DFT results

RhIr4(110) surface (I4/m, no. 87), 12.8 Å film | GGA-PBEsol | surface energy σ 3.58 J/m²
Ga2In3P2As3(010) surface (Cm, no. 8), 4.1 Å film | MACE-MPA-0 (machine-learned potential) | surface energy σ 0.45 J/m²
TiNaRb3O4(10-1) surface (P2_1/c, no. 14), terminated by Na over Rb | r²SCAN | surface energy σ 0.60 J/m²
In3CdAsTe4(010) surface (P1, no. 1) | r²SCAN | surface energy σ 0.36 J/m²
Sn6Ni6Li5Na(001) surface (P2_1/m, no. 11), no spin | r²SCAN | surface energy σ 0.69 J/m²
Cu2ZrTe2S (C2/m), (20-1) surface, ending in TeS over Zr | r²SCAN | surface energy σ 0.19 J/m²
NbVO5 (Cc), (11-1) surface | r²SCAN | surface energy σ 0.65 J/m²
ScHfN2 (P4/mmm), (110) surface, 11.2 Å film | HSE (remark: doubtful: it includes the strain energy of another functional's geometry) | surface energy σ 1.59 J/m²
Zr2Ir3In2 (R3m), (01-15) surface | r²SCAN | surface energy σ 1.69 J/m²
In2Tl2PtPd2NiBa2(11-1) surface (Pm, no. 6), no spin | r²SCAN | surface energy σ 0.74 J/m²
Bi10Ge4O23(01-1) surface (P1, no. 1) | r²SCAN | surface energy σ 0.73 J/m²
Sr3Al2P4 (C2/c), (101) surface, ending in Al over P | r²SCAN | surface energy σ 0.58 J/m²
La4Pt3Te (P63/mmc), (11-28) surface | r²SCAN+rVV10 | surface energy σ 1.16 J/m²
Mg2YPd4Al (R-3m), (10-10) surface, 5.2 Å film | HSE (remark: doubtful: it includes the strain energy of another functional's geometry) | surface energy σ 1.24 J/m²
Pt2Pd3(103) surface (I4/mmm, no. 139) | r²SCAN | surface energy σ 1.75 J/m²
Na2GeTeO6 (P-31c), (0001) surface | r²SCAN | surface energy σ 0.37 J/m²
Pt2NaS3(0001) surface (P-3m1, no. 164) | r²SCAN+rVV10 | surface energy σ 0.33 J/m²
Mn2SiO4 olivine(110) surface, terminated by 2 O over SiO | r²SCAN+U | surface energy σ 1.30 J/m²
Zn4SrTe5(11-20) surface (P3m1, no. 156) | r²SCAN+rVV10 | surface energy σ 0.26 J/m²
Ga5Y3O12(110) surface (Ia-3d, no. 230) | r²SCAN | surface energy σ 2.07 J/m²
CuSrSb(11-20) surface (P6_3/mmc, no. 194), 6.7 Å film | PET-OMat-S (machine-learned potential) | surface energy σ 0.75 J/m²
TcMo2(101) surface (P4_2/mmc, no. 131) | r²SCAN+rVV10 | surface energy σ 3.50 J/m²
BeNi2Si2(0001) surface (P-3m1, no. 164), no spin | r²SCAN | surface energy σ 1.86 J/m²
Mo7CrCa8Ba8F56(10-1) surface (P1, no. 1) | r²SCAN+U | surface energy σ 0.52 J/m²
Al2EuGe2(11-20) surface (P-3m1, no. 164), 6.3 Å film | HSE12 (remark: doubtful: it includes the strain energy of another functional's geometry) | surface energy σ 0.92 J/m²
AgPdBa6(0001) surface (P-31c, no. 163), terminated by half a layer of Ag over 3 Ba | r²SCAN | surface energy σ 0.36 J/m²
Co2NiAl3 (P3m1), (11-20) surface, 6.7 Å film | GGA-PBEsol | surface energy σ 1.77 J/m²
Sb2C4O5F12(11-2) surface (C2/c, no. 15) | r²SCAN+D4 | surface energy σ 0.11 J/m²
Ba5OS4(130) surface (I4, no. 79) | r²SCAN | surface energy σ 0.33 J/m²
CrScY2S6(010) surface (P2_1/c, no. 14), terminated by S over S and Y | r²SCAN | surface energy σ 0.88 J/m²
Mg10SrLi2(101) surface (Fmmm, no. 69) | r²SCAN | surface energy σ 0.68 J/m²
Dy4MgRh (F-43m), (110) surface, ending in Mg over Rh, 5 Dy and Dy6Mg2Rh2 | r²SCAN | surface energy σ 1.18 J/m²